RbCuMgSe2 in Cmme, #67
functional: r2SCAN+rVV10
shear modulus: 11.8 GPa
Young's modulus: 30.7 GPa
Poisson ratio: 0.30
density: 4.17 g/cm³
hydrostatic bulk modulus: 25.0 GPa
universal anisotropy index: 1.1

MnFe14Al in Cmmm, #65
functional: r²SCAN
shear modulus: 62 GPa

PdPt6Cu in Fm-3m
functional: r²SCAN
shear modulus: 76.5 GPa
Young's modulus: 208 GPa
Poisson ratio: 0.36
density: 18.8 g/cm³
hydrostatic bulk modulus: 250 GPa
universal anisotropy index: 0.29

MgHf2In in P4/mmm, #123
functional: r²SCAN
shear modulus: 48.4 GPa
Young's modulus: 123 GPa
Poisson ratio: 0.28
density: 9.70 g/cm³
hydrostatic bulk modulus: 91.8 GPa
universal anisotropy index: 0.98

Ba3Sn2 in P4_32_12, #96
functional: r2SCAN+rVV10
shear modulus: 17 GPa
Young's modulus: 43 GPa

Pd2N2F3 in C2/m, #12
functional: r2SCAN+rVV10
shear modulus: 13.1 GPa
Young's modulus: 34.6 GPa
Poisson ratio: 0.32
density: 4.68 g/cm³
hydrostatic bulk modulus: 16.0 GPa
universal anisotropy index: 17

Ni3Pd2AuSe8 in R3m
functional: r²SCAN
shear modulus: 20.5 GPa
Young's modulus: 57.1 GPa
Poisson ratio: 0.40
density: 7.32 g/cm³
hydrostatic bulk modulus: 92.1 GPa
universal anisotropy index: 0.34

Hf4AlC3 in P6_3/mmc, #194
functional: r²SCAN
shear modulus: 143 GPa
Young's modulus: 339 GPa
Poisson ratio: 0.18
density: 11.1 g/cm³
hydrostatic bulk modulus: 177 GPa
universal anisotropy index: 0.04

ZnAlPSe in Pca2_1, #29
functional: r2SCAN+rVV10
shear modulus: 39 GPa
Young's modulus: 99 GPa

LaMg6Ga2 in P4/mmm, #123
functional: r²SCAN
shear modulus: 34.5 GPa
Young's modulus: 83.8 GPa
Poisson ratio: 0.22
density: 3.44 g/cm³
hydrostatic bulk modulus: 48.9 GPa
universal anisotropy index: 0.44

Mg12RhIn3 in P4/mmm, #123
functional: r²SCAN
shear modulus: 20.7 GPa
Young's modulus: 54.5 GPa
Poisson ratio: 0.32
density: 3.66 g/cm³
hydrostatic bulk modulus: 49.6 GPa
universal anisotropy index: 1.0

Pt3P2S8 in P-3m1
functional: r2SCAN+rVV10
shear modulus: 9.9 GPa
Young's modulus: 25.0 GPa
Poisson ratio: 0.27
density: 4.88 g/cm³
hydrostatic bulk modulus: 17.5 GPa
universal anisotropy index: 0.49

DyZnTl in P6_3/mmc, #194
functional: r²SCAN
shear modulus: 47.8 GPa
Young's modulus: 118 GPa
Poisson ratio: 0.23
density: 10.6 g/cm³
hydrostatic bulk modulus: 70.0 GPa
universal anisotropy index: 0.27

BaTiNb2O8 in C2/m, #12
functional: r²SCAN
shear modulus: 27.2 GPa
Young's modulus: 67.7 GPa
Poisson ratio: 0.25
density: 4.16 g/cm³
hydrostatic bulk modulus: 33.5 GPa
universal anisotropy index: 2.1

Rh2FeGe in I4/mmm, #139
functional: r²SCAN
shear modulus: 80.7 GPa
Young's modulus: 216 GPa
Poisson ratio: 0.34
density: 10.3 g/cm³
hydrostatic bulk modulus: 221 GPa
universal anisotropy index: 0.69

BaMgAu in P4/nmm
functional: r²SCAN
shear modulus: 8.9 GPa
Young's modulus: 23.1 GPa
Poisson ratio: 0.29
density: 6.52 g/cm³
hydrostatic bulk modulus: 11.7 GPa
universal anisotropy index: 5.2